Simulation summary

* BaSb$_{2}$O$_{6}$ (barium metaantimonate) (P4/mmm), +2% biaxial strain in the (001) plane, other dimensions held: hybrid DFT (HSE06) wavenumber of the lowest-lying optical phonon at the Brillouin zone centre (negative if imaginary) 119.5 cm-1
* TiMoGe$_{4}$ (titanium molybdenum germanide) (Cmmm): DFT (r2SCAN) partial DOS of Ti 3d states at E$_{F}$ per eV and Ti atom 0.94, partial DOS of Mo 4d states at E$_{F}$ per eV and Mo atom 0.58, partial DOS of Ge 4s states at E$_{F}$ per eV and Ge atom 0.028, partial DOS of Ge 4p states at E$_{F}$ per eV and Ge atom 0.14
* ZrAsO$_{4}$ (Cm), p-type conduction: r2SCAN + SOC thermopower S with 1e+18 carriers/cm³ at 900 K 814 μV/K, thermopower S with 1e+19 carriers/cm³ at 900 K 616 μV/K, thermopower S with 1e+20 carriers/cm³ at 900 K 418 μV/K, thermopower S with 1e+21 carriers/cm³ at 900 K 219 μV/K
* YCo$_{2}$Si$_{2}$ (yttrium cobalt silicide) (I4/mmm), at 20 GPa: AM05 volume 12.8 Å³/atom
* TaNbMoRh intermetallic (P4mm): DFT (r2SCAN) elastic constant C$_{11}$ 356 GPa, elastic constant C$_{12}$ 193 GPa, elastic constant C$_{13}$ 164 GPa, elastic constant C$_{33}$ 375 GPa, elastic constant C$_{44}$ 76.0 GPa, elastic constant C$_{66}$ 69.1 GPa
* PuOI (P4/nmm): DFT-PBEsol highest spin moment of any atom 4.270 Bohr magnetons
* La3PdGe3 (Imm2): PET-OMat-S (machine-learned potential) (remark: without LO-TO splitting) highest-frequency Γ mode without LO–TO splitting 219 cm-1
* CaCu$_{4}$As$_{2}$ (calcium copper arsenide) (R-3m): DFT (r2SCAN) absolute value of the nuclear quadrupole coupling constant of arsenic 9.87 MHz, highest As NQR frequency 4.93 MHz